First-principles data

When Pd3BiP in Imma is calculated with r2SCAN, the interband ε2 (0.5 eV) is 39, the interband ε2 (0.75 eV) is 23, the interband ε2 (1 eV) is 28, the interband ε2 (1.25 eV) is 22, the interband ε2 (1.5 eV) is 22 and the interband ε2 (2 eV) is 20.
When hexagonal Ag1 Pt1 Zn6 in #187 is calculated with r2SCAN, the interband ε2 (3 eV) is 14 and the interband ε2 (5 eV) is 4.9.
When tetragonal Al4 Ca2 Pd3 Si1 in #115 is calculated with r2SCAN, the interband ε2 (0.5 eV) is 91, the interband ε2 (0.75 eV) is 55, the interband ε2 (1 eV) is 42, the interband ε2 (1.25 eV) is 21, the interband ε2 (1.5 eV) is 15 and the interband ε2 (2 eV) is 14.
We ran r2SCAN on hexagonal In1 Mg2 Ni1 in #194 and found that its interband ε2 (3 eV) is 15 and its interband ε2 (5 eV) is 4.6.
We ran r2SCAN on monoclinic Ag4 Al2 Sc3 in #12 and found that its interband ε2 (3 eV) is 7.8 and its interband ε2 (5 eV) is 8.0.
We ran r2SCAN on Zr5Mn in Cmmm and found that its interband ε2 (0.5 eV) is 77, its interband ε2 (0.75 eV) is 49, its interband ε2 (1 eV) is 36, its interband ε2 (1.25 eV) is 35, its interband ε2 (1.5 eV) is 31 and its interband ε2 (2 eV) is 27.
We ran r2SCAN on Zr3ON in R-3 and found that its interband ε2 (0.5 eV) is 21, its interband ε2 (0.75 eV) is 25, its interband ε2 (1 eV) is 28, its interband ε2 (1.25 eV) is 29, its interband ε2 (1.5 eV) is 23 and its interband ε2 (2 eV) is 16.
We ran r2SCAN on orthorhombic Hf2 N2 Sc1 in #71 and found that its interband ε2 (3 eV) is 12 and its interband ε2 (5 eV) is 6.0.
We ran r2SCAN on CaPdCuAl in R3m and found that its interband ε2 (3 eV) is 4.7 and its interband ε2 (5 eV) is 5.3.
When rhombohedral Pt1 S3 Se4 Y8 in #166 is calculated with r2SCAN, the interband ε2 (3 eV) is 3.4 and the interband ε2 (5 eV) is 6.5.
We ran r2SCAN on orthorhombic La2 Pd1 Pt2 Sn3 Y1 in #38 and found that its interband ε2 (0.5 eV) is 25, its interband ε2 (0.75 eV) is 31, its interband ε2 (1 eV) is 29, its interband ε2 (1.25 eV) is 27, its interband ε2 (1.5 eV) is 30 and its interband ε2 (2 eV) is 20.
When tetragonal Ge2 Pt2 Tb1 in #129 is calculated with r2SCAN, the interband ε2 (3 eV) is 10 and the interband ε2 (5 eV) is 8.0.
We ran r2SCAN on tetragonal Al1 Mg4 Sn1 in #123 and found that its interband ε2 (0.5 eV) is 24, its interband ε2 (0.75 eV) is 12, its interband ε2 (1 eV) is 4.9, its interband ε2 (1.25 eV) is 2.6, its interband ε2 (1.5 eV) is 2.4 and its interband ε2 (2 eV) is 19.
When cubic perovskite barium ruthenate is calculated with r2SCAN, the interband ε2 (0.5 eV) is 3.8, the interband ε2 (0.75 eV) is 2.0, the interband ε2 (1 eV) is 1.2, the interband ε2 (1.25 eV) is 0.79, the interband ε2 (1.5 eV) is 0.69 and the interband ε2 (2 eV) is 1.2.
We ran r2SCAN on tetragonal Au2 Ca1 Sr2 in #127 and found that its interband ε2 (3 eV) is 1.9 and its interband ε2 (5 eV) is 3.7.
We ran r2SCAN on Mg6Cu16Si7-type Zr₆Ni₁₆Ge₇ and found that its interband ε2 (0.5 eV) is 120, its interband ε2 (0.75 eV) is 57, its interband ε2 (1 eV) is 28, its interband ε2 (1.25 eV) is 23, its interband ε2 (1.5 eV) is 18 and its interband ε2 (2 eV) is 23.